Calculated properties

crystal, space group, functional, remark, result
barium metatantalate (BaTa₂O₆), "P3̄1m, #162", DFT (PBEsol), -, unit cell volume (9 atoms) 138.7 Å³
RbSnAs, "P3m1, #156", r²SCAN+rVV10, -, unit cell volume (Z = 1) 99.36 Å³
ZnBe7O8, C2, r2SCAN meta-GGA, -, unit cell volume 235.8 Å³; number of formula units Z 2
ordered CdSe₀.₂Te₀.₈, "R3̄m, #166", r2SCAN meta-GGA, -, "unit cell volume (hexagonal axes, 30 atoms) 812.2 Å³; volume per atom 27.07 Å³"
La₂Mg₂Co₁₅, "R3̄m, #166", r2SCAN meta-GGA, -, unit cell volume (hexagonal axes) 783.2 Å³; number of formula units Z 3; volume per atom 13.74 Å³
HfSSe, "P3m1, #156", rev-vdW-DF2, -, unit cell volume 69.46 Å³; number of atoms in the cell 3
ZrCuGa, F-43m, DFT (PBEsol), -, unit cell volume (Z = 4) 206.9 Å³
Sr₅EuMg₂Ag₄, "I4/mmm, #139", DFT (PBEsol), -, unit cell volume (Z = 2) 719.8 Å³; volume per atom 29.99 Å³
Al₂TeSSe, "Cc, #9", r2SCAN meta-GGA, doubtful: two programs disagree under PBEsol, unit cell volume 576.6 Å³; number of atoms in the cell 20; volume per atom 28.83 Å³
RbGaAs₂O₇, "P1̄, #2", r2SCAN meta-GGA, -, unit cell volume 316.1 Å³; number of atoms in the cell 22
C2Ge7Si3, P3m1, r2SCAN meta-GGA, -, unit cell volume 219.8 Å³; number of formula units Z 1; volume per atom 18.31 Å³
beta-GaS, P63/mmc, DFT (PBE), -, unit cell volume 202.8 Å³; number of atoms in the cell 8
MgTi₆N₈, "Fm3̄m, #225", r2SCAN meta-GGA, -, unit cell volume 586.8 Å³; number of formula units Z 4; volume per atom 9.780 Å³
V₂Rh₃Pt, "Cmmm, #65", DFT (PBEsol), -, unit cell volume (12 atoms) 161.7 Å³; volume per atom 13.48 Å³
NaGeH3, R3m, DFT (PBEsol), -, "unit cell volume (hexagonal axes, 15 atoms) 225.4 Å³"
YZn₃P₃, "P6₃/mmc, #194", r2SCAN meta-GGA, -, unit cell volume 270.5 Å³; number of formula units Z 2